Tl3I2Cl (C2/c) was studied in r2SCAN+rVV10, where its electron density-of-states effective mass equals 0.83 mₑ, its N$_{C}$ (300 K) equals 1.9e+19 per cm³, its spacing of the two lowest CBs equals 0.00 eV, its effective mass of holes equals 0.53 mₑ, its hole DOS effective mass equals 1.1 mₑ and its effective valence band density of states (300 K) equals 2.7e+19 per cm³. Li$_{8}$Sb$_{2}$Po (Immm) was studied in DFT-r2SCAN, where its electron density-of-states effective mass equals 0.56 mₑ, its N$_{C}$ (300 K) equals 1.1e+19 per cm³, its spacing of the two lowest CBs equals 0.93 eV, its effective mass of holes equals 0.48 mₑ, its hole DOS effective mass equals 1.6 mₑ and its effective valence band density of states (300 K) equals 5e+19 per cm³. Within DFT-r2SCAN, Ra4ZrRu3O12 (R-3m) is found to have an electron density-of-states effective mass of 7.1 mₑ, a N$_{C}$ (300 K) of 4.8e+20 per cm³, a gap to the next-higher conduction band in the same spin channel of 0.00 eV, an effective mass of holes of 9.8 mₑ, a hole DOS effective mass of 10 mₑ and an effective valence band density of states (300 K) of 8.4e+20 per cm³. Within DFT-r2SCAN, AgSbOSe (P4/nmm) is found to have an electron density-of-states effective mass of 0.20 mₑ, a N$_{C}$ (300 K) of 2.2e+18 per cm³, a spacing of the two lowest CBs of 0.21 eV, an effective mass of holes of 0.34 mₑ, a hole DOS effective mass of 1.4 mₑ and an effective valence band density of states (300 K) of 4.3e+19 per cm³. Within r2SCAN+rVV10, C$_{17}$H$_{21}$N (P$\bar{1}$) is found to have an electron density-of-states effective mass of 13 mₑ, a N$_{C}$ (300 K) of 1.1e+21 per cm³, a spacing of the two lowest CBs of 0.00 eV, an effective mass of holes of 11 mₑ, a hole DOS effective mass of 6.7 mₑ and an effective valence band density of states (300 K) of 4.4e+20 per cm³. Within DFT-r2SCAN, Ca3Al2N4 (P21/c) is found to have an electron density-of-states effective mass of 0.41 mₑ, a N$_{C}$ (300 K) of 6.7e+18 per cm³, a spacing of the two lowest CBs of 0.34 eV, an effective mass of holes of 4.8 mₑ, a hole DOS effective mass of 9.5 mₑ and an effective valence band density of states (300 K) of 7.3e+20 per cm³. Ag$_{5}$Au$_{3}$S$_{4}$ (P1) was studied in DFT-r2SCAN, where its electron density-of-states effective mass equals 0.69 mₑ, its N$_{C}$ (300 K) equals 1.4e+19 per cm³, its spacing of the two lowest CBs equals 0.15 eV, its effective mass of holes equals 1.5 mₑ, its hole DOS effective mass equals 2.4 mₑ and its effective valence band density of states (300 K) equals 9.5e+19 per cm³. TlAcBi$_{2}$O$_{6}$ (R3) was studied in DFT-r2SCAN, where its electron density-of-states effective mass equals 9.2 mₑ, its N$_{C}$ (300 K) equals 7e+20 per cm³, its spacing of the two lowest CBs equals 1.40 eV, its effective mass of holes equals 6.0 mₑ, its hole DOS effective mass equals 15 mₑ and its effective valence band density of states (300 K) equals 1.4e+21 per cm³. Ni(SO4)2 (R3) was studied in r2SCAN+U, where its electron density-of-states effective mass equals 3.5 mₑ, its N$_{C}$ (300 K) equals 1.6e+20 per cm³, its gap to the next-higher conduction band in the same spin channel equals 0.20 eV, its energy offset to the CBM of the other spin channel equals 4.16 eV, its effective mass of holes equals 9.7 mₑ and its hole DOS effective mass equals 11 mₑ. Within DFT-r2SCAN, SmPN$_{3}$ (C2/c) is found to have an electron density-of-states effective mass of 1.6 mₑ, a N$_{C}$ (300 K) of 4.9e+19 per cm³, a spacing of the two lowest CBs of 1.80 eV, an effective mass of holes of 1.4 mₑ, a hole DOS effective mass of 3.0 mₑ and an effective valence band density of states (300 K) of 1.3e+20 per cm³. Within DFT-r2SCAN, KLiTcF$_{6}$ (P$\bar{3}$1c) is found to have an electron density-of-states effective mass of 25 mₑ, a N$_{C}$ (300 K) of 3.1e+21 per cm³, a gap to the next-higher conduction band in the same spin channel of 0.00 eV, an energy offset to the CBM of the other spin channel of 1.38 eV, a hole DOS effective mass of 22 mₑ and an effective valence band density of states (300 K) of 2.7e+21 per cm³. Bi4Te2O9Br2 (P4mm) was studied in r2SCAN+rVV10, where its electron density-of-states effective mass equals 0.32 mₑ, its N$_{C}$ (300 K) equals 4.5e+18 per cm³, its spacing of the two lowest CBs equals 1.28 eV, its effective mass of holes equals 1.4 mₑ, its hole DOS effective mass equals 1.4 mₑ and its effective valence band density of states (300 K) equals 4.3e+19 per cm³.